{"formula": "Li2MgSiO4", "sg": "P2/m", "xc": "DFT-r2SCAN", "density [g/cm3]": 3.33, "energy above the convex hull of competing phases [meV per atom]": 161, "cohesion energy [eV per atom]": 5.26}
{"formula": "BaAl2", "sg": "Fd-3m", "case": "(111) surface", "xc": "DFT-r2SCAN", "workfunction [eV]": 1.57}
{"formula": "CuInS2:Li ([Li] = 10^19 cm⁻³, growth temperature 850 °C, anion share 1, Cu share 1)", "xc": "VASP (PBEsol)", "remark": "a lower limit", "log10 of the solubility limit in cm⁻³": 21.50}
{"formula": "Ag2Pt2O3", "sg": "I41/amd, tetragonal", "xc": "DFT-r2SCAN", "enthalpy of formation [eV per atom]": -0.34}
{"formula": "Li3Sb", "sg": "Fm-3m", "xc": "HSE06@PBE", "computed bandgap [eV]": 1.20, "lab value": "band gap = 1.25 eV (β)"}
{"formula": "Ba2PbI6", "sg": "Immm", "xc": "DFT-HSE06", "computed bandgap [eV]": 3.27}
{"formula": "Ca2CuO2Br2", "sg": "I4/mmm", "case": "sheet, 2 layers", "xc": "PBE+D3(BJ)", "cleavage energy Ecl [J/m²]": 0.35}
{"formula": "LiBaSrPt3", "sg": "R3m", "xc": "rev-vdW-DF2", "magnetic moment per atom [μB/atom]": 0.00}
{"formula": "MgBe", "sg": "Pmma, orthorhombic", "xc": "DFT-PBEsol", "remark": "doubtful: the cell and its end members may not have kept one structure", "mixing energy relative to Be and Mg in the P63/mmc structure [meV per atom]": 339.0}
{"formula": "Si(CN2)2", "sg": "P-4, tetragonal", "xc": "r2SCAN+rVV10", "static dielectric constant κ": 4.3}
{"formula": "V2CS", "sg": "P63/mmc", "xc": "DFT-r2SCAN", "remark": "the magnetic order is undecided", "maximum local magnetic moment [μB]": 0.40, "μ0M [T]": 0.00, "abs((N_↑ − N_↓)/(N_↑ + N_↓)) at EF [%]": 0.0, "FM stabilisation energy against the most favourable competing order [meV per magnetic atom]": -1}
{"formula": "NaEuPO4", "sg": "Ama2, orthorhombic", "xc": "DFT-r2SCAN", "computed bandgap [eV]": 0.97}
{"formula": "ordered Mg0.5Zn0.5O", "sg": "P4/mmm, tetragonal", "case": "-1.2% biaxial strain in the (001) plane", "xc": "DFT-PBEsol", "V/N [Å³ per atom]": 9.4}
{"formula": "zinc-blende ZnS", "sg": "F-43m", "case": "at 12 GPa", "xc": "DFT-PBEsol", "lattice constant a [Å]": 5.149, "density [g/cm3]": 4.742, "nearest-neighbor distance averaged over all atoms [Å]": 2.229, "minimum distance from Zn to its nearest neighbors [Å]": 2.229, "distance from Zn to its farthest first-shell neighbor [Å]": 2.229, "volumetric change [%]": -10.92, "lab value": "ZnS (sphalerite, F-43m) at ambient pressure: density = 4.102 g/cm³ (293 K); ZnS (zincblende, F-43m) at ambient pressure: a = 5.409 Å (pure end member of linear composition fit)"}
{"formula": "Ni2Fe2O5", "sg": "C2/m", "xc": "r2SCAN+U", "density [g/cm3]": 5.57, "energy above the convex hull of competing phases [meV per atom]": 57}
{"formula": "Na4P2S7", "sg": "C2", "xc": "DFT-HSE06", "computed minimum direct band gap [eV]": 3.84}